Simulation summary

Compound, Space group, System, Functional, Pairing energy (positive means attraction) for Zn_Sn′ + V_O^•• → (Zn_Sn-V_O)^• [eV], Pairing energy (positive means attraction) for Zn_Sn′′ + V_O^•• → (Zn_Sn-V_O)^× [eV]
rutile SnO2, P42/mnm, Zn on Sn's site next to a vacancy of O, PBE0, 2.06, 2.60